Computed values

formula  symmetry  theory  remark  result
Ni2Pd3 intermetallic  P-3m1, no. 164  DFT (r2SCAN)  -  volume of the unit cell 67.55 Å³; number of atoms in the cell 5
Ti2Au intermetallic  I4/mmm, no. 139  EAM (force field)  doubtful: it relaxed to a cell whose proportions differ from the given one's by over 8%  volume of the unit cell (Z = 2) 108.0 Å³; volume per atom 18.00 Å³
Mn4VN5 (manganese vanadium nitride)  I4/mmm, no. 139  DFT (r2SCAN)  -  volume of the unit cell (Z = 2) 183.4 Å³
HfMo intermetallic  Fd-3m, no. 227  PET-OMAD-S (machine-learned potential)  -  volume of the unit cell 281.1 Å³; number of atoms in the cell 16
Cu6Ge5O14(CO4)  P1, no. 1  r2SCAN+U  -  volume of the unit cell 481.5 Å³; number of formula units Z 1
Nb3W5 intermetallic  Im-3m, no. 229  PET-OMat-S (machine-learned potential)  -  volume of the unit cell (16 atoms) 269.7 Å³; volume per atom 16.86 Å³
GeMoO5  P-1  r2SCAN+rVV10  -  volume of the unit cell 744.8 Å³; number of atoms in the cell 70
CsK2Cd2Cl7 (cesium potassium cadmium chloride)  I4/mmm, no. 139  r2SCAN+rVV10  -  volume of the unit cell (Z = 2) 694.6 Å³
Sr2HfZrN4 (strontium hafnium zirconium nitride)  C2/m, no. 12  revPBE  -  volume of the unit cell (16 atoms) 238.0 Å³; volume per atom 14.87 Å³
Co2Pt3Cu intermetallic  P4/mmm, no. 123  EAM (force field)  -  volume of the unit cell 77.17 Å³; number of atoms in the cell 6
C15 GdFe2  Fd-3m  revPBE+D3  -  volume of the unit cell (24 atoms) 365.8 Å³; volume per atom 15.24 Å³
α-Bi2Se3  -  PBE+D3(BJ)  -  volume of the unit cell (hexagonal axes) 422.6 Å³; number of atoms in the cell 15; volume per atom 28.18 Å³
Li4RaSb2 (lithium radium antimonide)  R-3m, no. 166  DFT-PBEsol  -  volume of the unit cell (hexagonal axes, 21 atoms) 521.5 Å³
LiO4I  I41/a, no. 88  PBE+D3(BJ)  -  volume of the unit cell 296.3 Å³; number of formula units Z 4; volume per atom 12.35 Å³
rhombohedral BaTiO3  R3m, no. 160  DFT-PBEsol  -  volume of the unit cell (hexagonal axes) 190.3 Å³; number of atoms in the cell 15
BaNbF6  P-1  DFT (r2SCAN)  -  volume of the unit cell (8 atoms) 117.8 Å³